We ran r2SCAN meta-GGA on strontium tantalum oxynitride in Pmn21, orthorhombic and found that its conduction-band effective mass is 0.56 mₑ.